Simulation summary

When the C_Ge defect in rhombohedral GeTe is calculated with r²SCAN+rVV10 with HSE06 band edges, the unpaired electron count at charge 0 is 0.00 and the unpaired electron count at charge -1 is 1.
We ran r²SCAN+rVV10 on C22H16Ag4N14O12 (P-1) and found that its electron effective mass along a is 1.7 m0.